First-principles data

Within r2SCAN+U, NaMn16O32 [Pm, no. 6] is found to have a shear modulus of 49 GPa and a Young's modulus of 130 GPa.

Fe7Ni5 [Cmmm, no. 65] was studied in r²SCAN, where its shear modulus equals 63 GPa and its Young's modulus equals 171 GPa.

Within r²SCAN, Cr3MnAl2 [P4mm] is found to have a shear modulus of 84 GPa.

Within r²SCAN, Sc2Mg2CuAgAu2 [P-4m2, no. 115] is found to have a shear modulus of 37.9 GPa, a Young's modulus of 101 GPa, a Poisson ratio of 0.33, a density of 8.18 g/cm³, a hydrostatic bulk modulus of 96.0 GPa and a universal anisotropy index of 1.0.

CaMg6Zr [P4/mmm, no. 123] was studied in r²SCAN, where its shear modulus equals 24.9 GPa, its Young's modulus equals 62.2 GPa, its Poisson ratio equals 0.25, its density equals 2.37 g/cm³, its hydrostatic bulk modulus equals 41.1 GPa and its universal anisotropy index equals 2.4.

Within r²SCAN, Ca5N2S2 [C2/m, no. 12] is found to have a shear modulus of 35.0 GPa, a Young's modulus of 89.1 GPa, a Poisson ratio of 0.27, a density of 2.61 g/cm³, a hydrostatic bulk modulus of 63.7 GPa and a universal anisotropy index of 1.1.

Within r2SCAN+rVV10, CoCrTe4 [P2/m, no. 10] is found to have a shear modulus of 17.5 GPa, a Young's modulus of 46.6 GPa, a Poisson ratio of 0.33, a density of 7.09 g/cm³, a hydrostatic bulk modulus of 42.1 GPa and a universal anisotropy index of 1.9.

C24H18CuN8O2 [P-1, no. 2] was studied in r2SCAN+rVV10, where its shear modulus equals 7.8 GPa, its Young's modulus equals 20.3 GPa, its Poisson ratio equals 0.30, its density equals 1.71 g/cm³, its hydrostatic bulk modulus equals 15.5 GPa and its universal anisotropy index equals 3.3.

Within r2SCAN+U, NiMo2O4 [Cc, no. 9] is found to have a shear modulus of 39 GPa and a Young's modulus of 108 GPa.

Within r2SCAN+rVV10, InGa3Sb4 [P-43m, no. 215] is found to have a shear modulus of 30 GPa and a Young's modulus of 77 GPa.

Within r²SCAN, Nb4GaC2 [Cmcm, no. 63] is found to have a shear modulus of 108 GPa, a Young's modulus of 279 GPa, a Poisson ratio of 0.29, a density of 7.91 g/cm³, a hydrostatic bulk modulus of 224 GPa and a universal anisotropy index of 0.71.

Within r2SCAN+U, Rb2VO(P2O7) [P212121, no. 19] is found to have a shear modulus of 18.8 GPa, a Young's modulus of 47.6 GPa, a Poisson ratio of 0.27, a density of 3.27 g/cm³, a hydrostatic bulk modulus of 32.5 GPa and a universal anisotropy index of 1.5.

Within r²SCAN, Mg3Ga2Sn [P4/mmm, no. 123] is found to have a shear modulus of 16.9 GPa, a Young's modulus of 45.7 GPa, a Poisson ratio of 0.35, a density of 4.52 g/cm³, a hydrostatic bulk modulus of 52.0 GPa and a universal anisotropy index of 0.28.

ScZr5Al6 [Immm, no. 71] was studied in r²SCAN, where its shear modulus equals 59.1 GPa, its Young's modulus equals 149 GPa, its Poisson ratio equals 0.26, its density equals 4.77 g/cm³, its hydrostatic bulk modulus equals 104 GPa and its universal anisotropy index equals 1.1.

Within r²SCAN, ZrNi4Zn [F-43m] is found to have a shear modulus of 77.7 GPa, a Young's modulus of 205 GPa, a Poisson ratio of 0.32, a density of 8.60 g/cm³, a hydrostatic bulk modulus of 188 GPa and a universal anisotropy index of 0.21.

Fe7Al12 [P-1, no. 2] was studied in r²SCAN, where its shear modulus equals 73 GPa.